First-principles data

orthorhombic Ti₃SiC in Cmcm by r2SCAN → average Bader charge of Ti 1.32 e, average Bader charge of Si -1.83 e, average Bader charge of C -2.12 e
Hf3Mn2Fe in P4/mmm by r2SCAN → formation energy from the elements -0.05 eV atom⁻¹
monoclinic Fe₃Ge₂O₈ in P2₁/c by r2SCAN+U → average Bader charge of Fe 1.82 e, average Bader charge of Ge 2.47 e, average Bader charge of O -1.30 e
tetragonal SrCaTiPtO₆ in I-4 by LAK (remark: doubtful) → harmonic average of the effective mass of holes over crystal directions 1.912 m_0